First-principles data

compound	space group	case	theory	remark	result
Ag4Au5Mn	P2/m	-	HSEsol	not the ground state	atomic volume 16.8 Å³/atom
monoclinic InSiSe3	C2/m, no. 12	H_i center	r²SCAN+rVV10 with HSE06 band edges	-	ZPL energy for electron capture by the 0 charge state 0.99 eV; lattice relaxation energy for electron capture by the 0 charge state 0.76 eV
zirconia/Nb3Ti interface	-	-	DFT (r2SCAN)	a learned potential made the glass; this method failed a lab check: effective work function on HfO₂	metal gate effective work function 3.735 eV
monoclinic La3Zn2Ge4	C2/m, no. 12	-	DFT (r2SCAN)	-	resistivity × MFP, worst axis 52.4 ×10⁻¹⁶ Ω m²
hexagonal PuCl3 (plutonium trichloride)	P63/m, no. 176	-	WC	-	net spin moment 1.25 μB/atom
tetragonal Th2CrSnN2As2	P-4m2, no. 115	-	DFT (PBEsol)	-	reflectance (589 nm) 42.60 %; refractive index at 589 nm 3.916; imaginary refractive index (589 nm) 1.767; refractive index at 193 nm 1.329; imaginary refractive index (193 nm) 2.317
MgCdGe2P4	I-4	at 300 K	DFT (r2SCAN)	-	grain-interior phonon thermal conductivity parallel to a at 100 nm grain size 5.2 W/(m·K); intragranular κ_lat along the b axis (grain size 100 nm) 5.2 W/(m·K); lattice thermal conductivity along the c axis within a single 100 nm grain 4.5 W/(m·K)
monoclinic Ba12FeSi3S20	Pm, no. 6	T/K = 600	r²SCAN+rVV10	-	grain-interior phonon thermal conductivity parallel to a at 100 nm grain size 0.53 W/(m·K); intragranular κ_lat along the b axis (grain size 100 nm) 0.60 W/(m·K); lattice thermal conductivity along the c axis within a single 100 nm grain 0.50 W/(m·K)
orthorhombic ordered SnTe0.25S0.75	Pmn21, no. 31	-	r²SCAN+rVV10 shifted to the HSE06 gap	-	RI (long-wavelength limit) 4.37; optical dielectric constant 19.1; refractive index at 589 nm 4.21; birefringence Δn at long wavelengths 0.268; birefringence (λ = 589 nm) 1.796; lowest photon energy with direct absorption coefficient α_dir ≥ 1 μm⁻¹ 0.82 eV
monoclinic La3IrC4	C2/m, no. 12	-	DFT (r2SCAN)	-	free-carrier plasma frequency 2.09 eV; Fermi-surface rms average of vF 3.94 ×10⁵ m/s; ρ0 × λ 46.7 ×10⁻¹⁶ Ω m²; smallest intraband plasma frequency 1.71 eV; Drude plasma energy (maximum over directions) 2.68 eV; ρ0λ along the best axis 29.7 ×10⁻¹⁶ Ω m²
monoclinic zirconium dioxide	-	Ba_Zr center	DFT (r2SCAN)	the host may rearrange around Ba_Zr(0)	charge-state transition level (0/-2) referenced to the VBM 0.83 eV
I4/mmm Dy2O2Te(103) on Pm-3m BaSnO3(110)	-	-	r²SCAN+rVV10	-	work of separation 1.23 J/m²; smallest cross-interface atomic separation 2.14 Å; dipole-induced potential shift at the interface -0.575 eV
orthorhombic La2WN4	Fddd, no. 70	(001) surface plane, 13.1 Å thick film	r²SCAN+SOC	-	surface electron affinity 3.53 eV
monoclinic Ba3In4Bi2	C2/m, no. 12	-	r²SCAN+rVV10	-	principal component of the electric field gradient at the bismuth site -67.4 ×10²¹ V/m²; asymmetry parameter of the electric field gradient at Bi 0.16; absolute value of the nuclear quadrupole coupling constant of bismuth 688 MHz; highest nuclear quadrupole resonance frequency of bismuth 114 MHz
Mg2NiF6	P42/mnm	-	r²SCAN+U	-	rms atomic displacement of magnesium per Cartesian direction at 0 K 0.050 Å; rms atomic displacement of nickel per Cartesian direction at 0 K 0.039 Å; rms atomic displacement of fluorine per Cartesian direction at 0 K 0.059 Å
cubic Mg2PtCu	Fm-3m, no. 225	-	DFT (r2SCAN)	-	electronic density of states at the Fermi level N(EF) 0.30 per eV per atom